Computed values

| Crystal | Space group | Theory | zz component of the Pd electric-field-gradient tensor in its principal axis system [×10²¹ V/m²] | Palladium electric field gradient (EFG) asymmetry parameter | Pd quadrupolar coupling constant C_Q (absolute value) [MHz] | Highest ν_NQR(Pd) [MHz] | zz component of the In electric-field-gradient tensor in its principal axis system [×10²¹ V/m²] | Indium electric field gradient (EFG) asymmetry parameter |
|---|---|---|---|---|---|---|---|---|
| La₃Rh₂PdIn₃ | No. 189 | r²SCAN | 1.94 | 0.00 | 30.9 | 9.28 | 1.24 | 0.76 |